Compound	Symmetry	Case	Method	Remark	Result
SnAlCuSe4	I-4	Co replacing Sn (CoSn), optimal growth conditions for forming the defect	r2SCAN+rVV10 with HSE06 band edges	-	formation energy with Fermi level at valence band top (charge +1) 1.20 eV; formation energy with Fermi level at valence band top (charge 0) 1.45 eV; formation energy with Fermi level at valence band top (charge -1) 1.97 eV; formation energy with Fermi level at valence band top (charge -2) 3.18 eV; formation energy with Fermi level at valence band top (charge -3) 5.47 eV
B1 lead(II) telluride	-	Co replacing Pb (CoPb), optimal growth conditions for forming the defect	r2SCAN+rVV10 with HSE06 band edges	-	formation energy with Fermi level at valence band top (charge -3) 4.67 eV
AlGaInSb3	Imm2	Sn replacing In (SnIn), optimal growth conditions for forming the defect	r2SCAN+rVV10 with HSE06 band edges	-	formation energy with Fermi level at valence band top (charge +1) -0.18 eV; formation energy with Fermi level at valence band top (charge 0) 0.76 eV; formation energy with Fermi level at valence band top (charge -1) 2.06 eV
SnCdF6	R-3	In replacing Cd (InCd), optimal growth conditions for forming the defect	r2SCAN with HSE06 band edges	further charges may be stable	formation energy with Fermi level at valence band top (charge +1) -4.69 eV; formation energy with Fermi level at valence band top (charge -1) 7.32 eV
HfTiO4	P-1	Hf vacancy, in the growth that favours it most	r2SCAN with HSE06 band edges	-	formation energy with Fermi level at valence band top (charge -3) 12.20 eV; formation energy with Fermi level at valence band top (charge -4) 13.63 eV
IrPTe	Pbca	Ge replacing P (GeP), optimal growth conditions for forming the defect	r2SCAN with HSE06 band edges	-	formation energy with Fermi level at valence band top (charge 0) 1.19 eV; formation energy with Fermi level at valence band top (charge -1) 1.20 eV
Zn4BeS5	I-4m2	Mn on Zn's site, site 4e at 0 0 0.2, in the growth that favours it most	r2SCAN with HSE06 band edges	further charges may be stable	formation energy with Fermi level at valence band top (charge -1) 4.08 eV
In2AgAsS2	I-4m2	Mn replacing In (MnIn), optimal growth conditions for forming the defect	r2SCAN+rVV10 with HSE06 band edges	-	formation energy with Fermi level at valence band top (charge -1) 1.45 eV
ZnTmCsTe3	Cmcm	vanadium replacing Zn, optimal growth conditions for forming the defect	r2SCAN+rVV10 with HSE06 band edges	-	formation energy with Fermi level at valence band top (charge +3) 1.01 eV; formation energy with Fermi level at valence band top (charge +2) 0.26 eV; formation energy with Fermi level at valence band top (charge +1) 0.08 eV; formation energy with Fermi level at valence band top (charge 0) 0.72 eV; formation energy with Fermi level at valence band top (charge -1) 2.27 eV; formation energy with Fermi level at valence band top (charge -2) 4.39 eV
MgNa4TeO6	C2	O vacancy defect (VO), 4c site (0.23, 0.48, 0.3), most favorable growth conditions for this defect	r2SCAN with HSE06 band edges	further charges may be stable	formation energy with Fermi level at valence band top (charge +2) -3.08 eV; formation energy with Fermi level at valence band top (charge +1) -1.12 eV; formation energy with Fermi level at valence band top (charge 0) 1.35 eV
AlGa3O6	R-3	Al vacancy defect (VAl), optimal growth conditions for forming the defect	r2SCAN with HSE06 band edges	-	formation energy with Fermi level at valence band top (charge +3) 2.90 eV; formation energy with Fermi level at valence band top (charge +2) 3.25 eV; formation energy with Fermi level at valence band top (charge +1) 4.49 eV; formation energy with Fermi level at valence band top (charge -2) 9.34 eV; formation energy with Fermi level at valence band top (charge -3) 11.91 eV
MgSrGe	Pnma	vanadium replacing Mg, optimal growth conditions for forming the defect	r2SCAN with HSE06 band edges	-	formation energy with Fermi level at valence band top (charge +2) 1.54 eV; formation energy with Fermi level at valence band top (charge +1) 1.04 eV; formation energy with Fermi level at valence band top (charge 0) 1.04 eV; formation energy with Fermi level at valence band top (charge -1) 1.42 eV; formation energy with Fermi level at valence band top (charge -2) 2.07 eV
C7H7NO6Sr	P-1	F on O's site, site 2i at 0.35 0.85 0.47, in equilibrium with the phases into which the crystal would decompose	r2SCAN+rVV10 with HSE06 band edges	-	formation energy with Fermi level at valence band top (charge +1) -1.32 eV
BeMgSi2P4	I-4	O replacing P (OP), optimal growth conditions for forming the defect	r2SCAN with HSE06 band edges	-	formation energy with Fermi level at valence band top (charge +1) 0.92 eV; formation energy with Fermi level at valence band top (charge 0) 2.14 eV; formation energy with Fermi level at valence band top (charge -1) 3.49 eV
Cu3PSe3S	Cm	F replacing S (FS), optimal growth conditions for forming the defect	r2SCAN with HSE06 band edges	-	formation energy with Fermi level at valence band top (charge -1) 1.95 eV
In3CuP2Te2	P-4m2	Sn replacing In (SnIn), 1d site at (0, 0, 0.5), at the chemical potential limit giving the lowest defect formation energy	r2SCAN+rVV10 with HSE06 band edges	-	formation energy with Fermi level at valence band top (charge +1) 0.20 eV; formation energy with Fermi level at valence band top (charge 0) 0.99 eV; formation energy with Fermi level at valence band top (charge -1) 2.44 eV
wolframite-type magnesium molybdate	P2/c	Mo vacancy defect (VMo), optimal growth conditions for forming the defect	r2SCAN with HSE06 band edges	-	formation energy with Fermi level at valence band top (charge +4) 4.30 eV; formation energy with Fermi level at valence band top (charge +3) 4.47 eV; formation energy with Fermi level at valence band top (charge +2) 5.01 eV; formation energy with Fermi level at valence band top (charge +1) 5.56 eV; formation energy with Fermi level at valence band top (charge -1) 9.67 eV; formation energy with Fermi level at valence band top (charge -2) 12.47 eV
Y2SrSi3O10	P-1	N replacing O (NO), 2i site at (0.24, 0.89, 0.49), under the growth conditions most favorable for the defect	r2SCAN with HSE06 band edges	-	formation energy with Fermi level at valence band top (charge 0) 2.14 eV; formation energy with Fermi level at valence band top (charge -1) 4.83 eV
Mg2SeO3F2	Pnma	F self-interstitial (F_i), optimal growth conditions for forming the defect	r2SCAN with HSE06 band edges	-	formation energy with Fermi level at valence band top (charge 0) 1.97 eV; formation energy with Fermi level at valence band top (charge -1) 4.47 eV
SnSr6O8	Fm-3m	Sn vacancy defect (VSn), optimal growth conditions for forming the defect	r2SCAN with HSE06 band edges	-	formation energy with Fermi level at valence band top (charge -3) 10.86 eV; formation energy with Fermi level at valence band top (charge -4) 13.61 eV
InMgYS4	Imma	Al replacing Mg (AlMg), optimal growth conditions for forming the defect	r2SCAN with HSE06 band edges	further charges may be stable	formation energy with Fermi level at valence band top (charge +1) -1.36 eV; formation energy with Fermi level at valence band top (charge 0) 0.34 eV
Bi2CaO4	C2/c	F replacing O (FO), 8f site at (0.1, 0.06, 0.28), most favorable growth conditions for the defect	r2SCAN with HSE06 band edges	-	formation energy with Fermi level at valence band top (charge +1) -1.90 eV; formation energy with Fermi level at valence band top (charge -1) 4.77 eV
ScCuSrSe2S	Cmcm	N replacing S (NS), optimal growth conditions for forming the defect	r2SCAN with HSE06 band edges	-	formation energy with Fermi level at valence band top (charge 0) 3.00 eV; formation energy with Fermi level at valence band top (charge -1) 3.02 eV
NaSn2(PO4)3	R-3c	interstitial Sn, in the growth that favours it most	r2SCAN with HSE06 band edges	further charges may be stable	formation energy with Fermi level at valence band top (charge +4) -4.98 eV; formation energy with Fermi level at valence band top (charge +3) -4.28 eV; formation energy with Fermi level at valence band top (charge 0) 3.15 eV; formation energy with Fermi level at valence band top (charge -1) 7.89 eV